Calculated properties

r2SCAN+U gives the lithium scandium plutonium chloride LiScPuCl6 (No. 163) a magnetisation of 0.31 T.